We ran r2SCAN on rhombohedral AcCoH₆ [R3̄m] and found that its EFG V_zz (H) is 1.07 ×10²¹ V/m², its EFG asymmetry parameter η at the H site is 0.34, its magnitude of the H quadrupole coupling constant is 0.074 MHz and its highest NQR transition frequency for H is 0.062 MHz.